Compound & Symmetry & Theory & Result \\
\hline
GdCdAsO & P4/nmm & MACE-MPA-0 (machine-learned potential) & unit cell volume (8 atoms) 154.9 Å³ \\
Al2BeSe4 & Pmn2_1 & r2SCAN+rVV10 & volume of the unit cell (14 atoms) 312.8 Å³ \\
Ga3AlMg2O8 & R-3m & SevenNet-l3i5 (machine-learned potential) & cell volume (hexagonal axes) 442.4 Å³; number of formula units Z 3 \\
TiAg4S4 & I-42m & PBEsol & unit-cell volume (Z = 2) 376.8 Å³ \\